Simulation summary

At the r2SCAN meta-GGA level, Sc4N (space group C2/c) shows an energy above hull of 99 meV/atom, a cohesive energy of 4.96 eV/atom, a states at Fermi level of 0.84 per eV per atom, an unenhanced Sommerfeld coefficient of 9.90 mJ/(mol K²) and a density of 3.25 g/cm³.

According to r2SCAN meta-GGA, CuAuSb4 (space group P21/c) has an energy above hull of 45 meV/atom, a cohesive energy of 2.90 eV/atom, a states at Fermi level of 0.39 per eV per atom, an unenhanced Sommerfeld coefficient of 5.52 mJ/(mol K²), a density of 8.68 g/cm³ and a formation energy with spin-orbit coupling of 0.009 eV/atom.

According to r2SCAN meta-GGA, LaRhTl (space group P-62m) has an energy above hull of 0.0 meV/atom, a cohesive energy of 4.47 eV/atom, a states at Fermi level of 0.76 per eV per atom, an unenhanced Sommerfeld coefficient of 5.37 mJ/(mol K²), a density of 10.42 g/cm³ and a formation energy with spin-orbit coupling of -0.676 eV/atom.

At the r2SCAN meta-GGA level, the Y-Zr-Ru compound YZr3Ru4 (space group R-3m) shows an energy above hull of 15 meV/atom, a cohesive energy of 6.43 eV/atom, a states at Fermi level of 0.26 per eV per atom, an unenhanced Sommerfeld coefficient of 4.96 mJ/(mol K²) and a density of 8.91 g/cm³.

At the r2SCAN meta-GGA level, Zr3RuGa3Ge2 (zirconium ruthenium gallium germanide) (space group P-62m) shows an energy above hull of 86 meV/atom, a cohesive energy of 5.04 eV/atom, a states at Fermi level of 0.59 per eV per atom, an unenhanced Sommerfeld coefficient of 12.51 mJ/(mol K²) and a density of 7.77 g/cm³.

According to r2SCAN meta-GGA, the Fe-Pt-Al compound FePtAl (space group Cmcm) has an energy above hull of 84 meV/atom, a cohesive energy of 5.30 eV/atom, a states at Fermi level of 0.37 per eV per atom, an unenhanced Sommerfeld coefficient of 2.64 mJ/(mol K²), a density of 11.27 g/cm³ and a formation energy with spin-orbit coupling of -0.640 eV/atom.

At the r2SCAN meta-GGA level, SrAu7In2Si2 (space group C2/m) shows an energy above hull of 82 meV/atom, a cohesive energy of 3.59 eV/atom, a states at Fermi level of 0.36 per eV per atom, an unenhanced Sommerfeld coefficient of 10.3 mJ/(mol K²), a density of 11.23 g/cm³ and a formation energy with spin-orbit coupling of -0.271 eV/atom.

At the r2SCAN meta-GGA level, BaGa2Al2 (space group I4/mmm) shows an energy above hull of 0.0 meV/atom, a cohesive energy of 3.42 eV/atom, a states at Fermi level of 0.25 per eV per atom, an unenhanced Sommerfeld coefficient of 2.95 mJ/(mol K²) and a density of 4.89 g/cm³.

At the r2SCAN meta-GGA level, A15 Cr3Ge shows an energy above hull of 37 meV/atom, a cohesive energy of 3.56 eV/atom, a states at Fermi level of 0.61 per eV per atom, an unenhanced Sommerfeld coefficient of 5.76 mJ/(mol K²) and a density of 7.43 g/cm³. In experiments on it, the density is 7.28 g/cm³ (cubic).

According to r2SCAN meta-GGA, the Rh-Cu-In compound Rh6CuIn5 (space group Cmmm) has an energy above hull of 0.0 meV/atom, a cohesive energy of 4.49 eV/atom, a states at Fermi level of 0.21 per eV per atom, an unenhanced Sommerfeld coefficient of 5.9 mJ/(mol K²) and a density of 10.98 g/cm³.

According to r2SCAN meta-GGA, La2Rh4PtAs3 (lanthanum rhodium platinum arsenide) (space group P-4m2) has an energy above hull of 103 meV/atom, a cohesive energy of 5.32 eV/atom, a states at Fermi level of 0.43 per eV per atom, an unenhanced Sommerfeld coefficient of 10.2 mJ/(mol K²), a density of 9.90 g/cm³ and a formation energy with spin-orbit coupling of -0.923 eV/atom.

At the r2SCAN meta-GGA level, the Eu-Au-Ga-Al compound EuAu2GaAl (space group P4/nmm) shows an energy above hull of 0.0 meV/atom, a cohesive energy of 3.80 eV/atom, a states at Fermi level of 0.63 per eV per atom, an unenhanced Sommerfeld coefficient of 7.45 mJ/(mol K²), a density of 10.35 g/cm³ and a formation energy with spin-orbit coupling of -0.736 eV/atom.

At the r2SCAN meta-GGA level, the Sc-Al compound Sc3Al (space group P63/mmc) shows an energy above hull of 18 meV/atom, a cohesive energy of 4.20 eV/atom, a states at Fermi level of 0.88 per eV per atom, an unenhanced Sommerfeld coefficient of 8.36 mJ/(mol K²) and a density of 3.07 g/cm³.

According to r2SCAN meta-GGA, the Y-Al-Bi compound Y6Al2Bi (space group Immm) has an energy above hull of 61 meV/atom, a cohesive energy of 4.23 eV/atom, a states at Fermi level of 0.67 per eV per atom, an unenhanced Sommerfeld coefficient of 14.22 mJ/(mol K²), a density of 5.11 g/cm³ and a formation energy with spin-orbit coupling of -0.420 eV/atom.

According to r2SCAN meta-GGA, Ru2HfSb (space group P4/mmm) has an energy above hull of 105 meV/atom, a cohesive energy of 5.86 eV/atom, a states at Fermi level of 0.36 per eV per atom, an unenhanced Sommerfeld coefficient of 3.36 mJ/(mol K²), a density of 12.55 g/cm³ and a formation energy with spin-orbit coupling of -0.481 eV/atom.

At the r2SCAN meta-GGA level, the Gd-Au-Zn compound GdAuZn2 (space group Cmcm) shows an energy above hull of 9 meV/atom, a cohesive energy of 3.16 eV/atom, a states at Fermi level of 0.64 per eV per atom, an unenhanced Sommerfeld coefficient of 6.00 mJ/(mol K²), a density of 10.57 g/cm³ and a formation energy with spin-orbit coupling of -0.581 eV/atom.